DFT results

r2SCAN predicts that Lu2NS (P63/mmc) has a bare Drude plasma energy of 4.18 eV, a smallest principal value of unscreened ħω_p of 2.02 eV, a lowest plasmon frequency of 17.46 eV, a solar absorptance at zero transmittance of 58 % and a width of the hyperbolic region of 0.67 eV. r2SCAN predicts that tetragonal ordered Ba0.25Ca0.75Mg (P4/mmm, no. 123) has a bare Drude plasma energy of 3.79 eV, a lowest plasmon frequency of 9.33 eV, a LSPR quality factor −ε′/ε″ (λ = 633 nm) of 0.52, a solar absorptance at zero transmittance of 34 %, a T_lum (film thickness 10 nm) of 38 % and a width of the hyperbolic region of 0.00 eV. r2SCAN predicts that rhombohedral Sc8P3NSe4 (R-3m, no. 166) has a bare Drude plasma energy of 3.39 eV, a smallest principal value of unscreened ħω_p of 2.50 eV, a lowest plasmon frequency of 18.19 eV, a solar absorptance at zero transmittance of 61 %, a T_lum (film thickness 10 nm) of 50 % and a width of the hyperbolic region of 0.27 eV. r2SCAN predicts that orthorhombic NiGa3 (Cmcm, no. 63) has a bare Drude plasma energy of 5.91 eV, a smallest principal value of unscreened ħω_p of 5.42 eV, a lowest plasmon frequency of 15.03 eV, a LSPR quality factor −ε′/ε″ (λ = 633 nm) of 0.19, a solar absorptance at zero transmittance of 33 % and a T_lum (film thickness 10 nm) of 12 %. r2SCAN gives orthorhombic Pt3In2Si (Cmcm, no. 63) a bare Drude plasma energy of 5.38 eV, a smallest principal value of unscreened ħω_p of 4.48 eV, a lowest plasmon frequency of 12.57 eV, a LSPR quality factor −ε′/ε″ (λ = 633 nm) of 0.25, a solar absorptance at zero transmittance of 38 % and a T_lum (film thickness 10 nm) of 31 %. r2SCAN gives monoclinic Th2OsZn (P21/m, no. 11) a bare Drude plasma energy of 3.75 eV, a smallest principal value of unscreened ħω_p of 3.54 eV, a lowest plasmon frequency of 14.00 eV, a LSPR quality factor −ε′/ε″ (λ = 633 nm) of 0.17, a solar absorptance at zero transmittance of 37 % and a T_lum (film thickness 10 nm) of 22 %. r2SCAN predicts that Y2ZrGaN (P4/mmm) has a bare Drude plasma energy of 3.36 eV, a lowest plasmon frequency of 14.27 eV, a solar absorptance at zero transmittance of 49 %, a T_lum (film thickness 10 nm) of 19 %, a width of the hyperbolic region of 0.00 eV and an interband ε2 averaged over 800–2500 nm of 14. r2SCAN gives La2MgRh4Ge3 (P-4m2) a bare Drude plasma energy of 3.65 eV, a smallest principal value of unscreened ħω_p of 3.19 eV, a lowest plasmon frequency of 14.47 eV, a solar absorptance at zero transmittance of 44 %, a T_lum (film thickness 10 nm) of 24 % and a width of the hyperbolic region of 0.00 eV. r2SCAN predicts that Er6Zn23Ge (Fm-3m) has a bare Drude plasma energy of 3.46 eV, a lowest plasmon frequency of 13.30 eV, a LSPR quality factor −ε′/ε″ (λ = 633 nm) of 0.15, a solar absorptance at zero transmittance of 36 %, a T_lum (film thickness 10 nm) of 20 % and an interband ε2 averaged over 800–2500 nm of 51. r2SCAN gives tetragonal PrPd2As2 (I4/mmm, no. 139) a bare Drude plasma energy of 4.45 eV, a smallest principal value of unscreened ħω_p of 4.11 eV, a lowest plasmon frequency of 14.16 eV, a solar absorptance at zero transmittance of 46 %, a T_lum (film thickness 10 nm) of 33 % and a width of the hyperbolic region of 0.00 eV. r2SCAN gives Pd6PtZn (Fm-3m) a bare Drude plasma energy of 6.37 eV, a LSPR quality factor −ε′/ε″ (λ = 633 nm) of 1.1, a solar absorptance at zero transmittance of 24 %, a T_lum (film thickness 10 nm) of 28 % and an interband ε2 averaged over 800–2500 nm of 44. r2SCAN predicts that trigonal BaCaPt2As2 (P-3m1, no. 164) has a bare Drude plasma energy of 4.72 eV, a smallest principal value of unscreened ħω_p of 1.76 eV, a lowest plasmon frequency of 3.26 eV, an energy width of the transparent range above the plasmon of 0.00 eV, a LSPR quality factor −ε′/ε″ (λ = 633 nm) of 0.78 and a solar absorptance at zero transmittance of 50 %. r2SCAN predicts that trigonal Ta3V8Mo (P3m1, no. 156) has a bare Drude plasma energy of 2.91 eV, a smallest principal value of unscreened ħω_p of 2.01 eV, a lowest plasmon frequency of 10.05 eV, a solar absorptance at zero transmittance of 38 %, a T_lum (film thickness 10 nm) of 11 % and a width of the hyperbolic region of 0.00 eV. r2SCAN gives trigonal ThPaNi2As2 (P-3m1, no. 164) a bare Drude plasma energy of 2.45 eV, a smallest principal value of unscreened ħω_p of 1.80 eV, a lowest plasmon frequency of 15.65 eV, a solar absorptance at zero transmittance of 51 %, a T_lum (film thickness 10 nm) of 23 % and a width of the hyperbolic region of 0.00 eV. r2SCAN predicts that tetragonal Ca2CuAu3Ge4 (P-4m2, no. 115) has a bare Drude plasma energy of 5.33 eV, a smallest principal value of unscreened ħω_p of 5.13 eV, a lowest plasmon frequency of 13.62 eV, a LSPR quality factor −ε′/ε″ (λ = 633 nm) of 0.63, a solar absorptance at zero transmittance of 37 % and a T_lum (film thickness 10 nm) of 47 %. r2SCAN predicts that monoclinic Sc4Ni3C5 (C2/m, no. 12) has a bare Drude plasma energy of 2.30 eV, a smallest principal value of unscreened ħω_p of 1.65 eV, a lowest plasmon frequency of 14.15 eV, a solar absorptance at zero transmittance of 50 %, a T_lum (film thickness 10 nm) of 38 % and a width of the hyperbolic region of 0.00 eV. r2SCAN gives tetragonal Ba2CuGa4Ge3 (P-4m2, no. 115) a bare Drude plasma energy of 3.49 eV, a smallest principal value of unscreened ħω_p of 1.36 eV, a lowest plasmon frequency of 12.39 eV, a LSPR quality factor −ε′/ε″ (λ = 633 nm) of 0.09, a solar absorptance at zero transmittance of 40 % and a T_lum (film thickness 10 nm) of 21 %. r2SCAN predicts that Y3Ir7B2 (R-3m) has a bare Drude plasma energy of 2.34 eV, a smallest principal value of unscreened ħω_p of 2.28 eV, a lowest plasmon frequency of 15.75 eV, a LSPR quality factor −ε′/ε″ (λ = 633 nm) of 0.13, a solar absorptance at zero transmittance of 38 % and a T_lum (film thickness 10 nm) of 16 %. r2SCAN gives monoclinic SrNiSn (C2/m, no. 12) a bare Drude plasma energy of 3.21 eV, a smallest principal value of unscreened ħω_p of 2.10 eV, a lowest plasmon frequency of 11.84 eV, a LSPR quality factor −ε′/ε″ (λ = 633 nm) of 0.13, a solar absorptance at zero transmittance of 48 % and a T_lum (film thickness 10 nm) of 41 %. r2SCAN gives SrCa2PdPt6B2 (R-3m) a bare Drude plasma energy of 3.09 eV, a smallest principal value of unscreened ħω_p of 2.68 eV, a lowest plasmon frequency of 20.79 eV, a LSPR quality factor −ε′/ε″ (λ = 633 nm) of 0.45, a solar absorptance at zero transmittance of 39 % and a T_lum (film thickness 10 nm) of 30 %. r2SCAN gives tetragonal RhCuSn4 (I41/amd, no. 141) a bare Drude plasma energy of 5.15 eV, a lowest plasmon frequency of 14.50 eV, a LSPR quality factor −ε′/ε″ (λ = 633 nm) of 0.29, a solar absorptance at zero transmittance of 34 %, a T_lum (film thickness 10 nm) of 16 % and a width of the hyperbolic region of 0.00 eV. r2SCAN predicts that tetragonal TiPd9In2 (P4/mmm, no. 123) has a bare Drude plasma energy of 3.55 eV, a smallest principal value of unscreened ħω_p of 2.65 eV, a LSPR quality factor −ε′/ε″ (λ = 633 nm) of 0.27, a solar absorptance at zero transmittance of 36 %, a T_lum (film thickness 10 nm) of 15 % and a width of the hyperbolic region of 0.00 eV. r2SCAN predicts that trigonal SrPd2InGa2 (P-3m1, no. 164) has a bare Drude plasma energy of 5.54 eV, a smallest principal value of unscreened ħω_p of 1.96 eV, a lowest plasmon frequency of 12.45 eV, a LSPR quality factor −ε′/ε″ (λ = 633 nm) of 0.42, a solar absorptance at zero transmittance of 35 % and a T_lum (film thickness 10 nm) of 36 %. r2SCAN predicts that LiPt2CdGa2 (P-3m1) has a bare Drude plasma energy of 7.47 eV, a smallest principal value of unscreened ħω_p of 6.70 eV, a lowest plasmon frequency of 13.36 eV, a LSPR quality factor −ε′/ε″ (λ = 633 nm) of 1.3, a solar absorptance at zero transmittance of 24 % and a T_lum (film thickness 10 nm) of 32 %. r2SCAN gives tetragonal Y2MgZrN (P4/mmm, no. 123) a bare Drude plasma energy of 3.30 eV, a smallest principal value of unscreened ħω_p of 3.24 eV, a lowest plasmon frequency of 11.94 eV, a solar absorptance at zero transmittance of 52 %, a T_lum (film thickness 10 nm) of 28 % and a width of the hyperbolic region of 0.00 eV. r2SCAN gives tetragonal Sr2MgPt4Si3 (P-4m2, no. 115) a bare Drude plasma energy of 4.33 eV, a smallest principal value of unscreened ħω_p of 3.53 eV, a lowest plasmon frequency of 14.84 eV, a LSPR quality factor −ε′/ε″ (λ = 633 nm) of 0.66, a solar absorptance at zero transmittance of 38 % and a T_lum (film thickness 10 nm) of 41 %. r2SCAN predicts that tetragonal Y2Ir4AlSn3 (P-4m2, no. 115) has a bare Drude plasma energy of 3.75 eV, a smallest principal value of unscreened ħω_p of 2.85 eV, a lowest plasmon frequency of 16.50 eV, a solar absorptance at zero transmittance of 44 %, a T_lum (film thickness 10 nm) of 28 % and a width of the hyperbolic region of 0.00 eV. r2SCAN predicts that monoclinic Pd3Cu2Zn4 (C2/m, no. 12) has a bare Drude plasma energy of 7.32 eV, a smallest principal value of unscreened ħω_p of 6.54 eV, a LSPR quality factor −ε′/ε″ (λ = 633 nm) of 1.4, a solar absorptance at zero transmittance of 25 %, a T_lum (film thickness 10 nm) of 41 % and a width of the hyperbolic region of 0.00 eV. r2SCAN gives orthorhombic Zr2Pt3Si4 (Cmce, no. 64) a bare Drude plasma energy of 2.69 eV, a smallest principal value of unscreened ħω_p of 1.86 eV, a lowest plasmon frequency of 20.03 eV, a solar absorptance at zero transmittance of 48 %, a T_lum (film thickness 10 nm) of 22 % and a width of the hyperbolic region of 0.00 eV. r2SCAN+rVV10 predicts that Y4GaTeSe2 (P2/m) has a bare Drude plasma energy of 3.51 eV, a smallest principal value of unscreened ħω_p of 3.07 eV, a lowest plasmon frequency of 15.96 eV, a solar absorptance at zero transmittance of 57 %, a T_lum (film thickness 10 nm) of 49 % and a width of the hyperbolic region of 0.00 eV. r2SCAN predicts that orthorhombic Y2Rh3Ir2B4 (Fmmm, no. 69) has a bare Drude plasma energy of 3.11 eV, a smallest principal value of unscreened ħω_p of 2.49 eV, a lowest plasmon frequency of 14.23 eV, a solar absorptance at zero transmittance of 48 %, a T_lum (film thickness 10 nm) of 25 % and a width of the hyperbolic region of 0.00 eV. r2SCAN predicts that tetragonal BaPt4Zn9 (I4/mcm, no. 140) has a bare Drude plasma energy of 4.23 eV, a lowest plasmon frequency of 11.75 eV, a LSPR quality factor −ε′/ε″ (λ = 633 nm) of 0.92, a solar absorptance at zero transmittance of 29 %, a T_lum (film thickness 10 nm) of 33 % and a width of the hyperbolic region of 0.00 eV.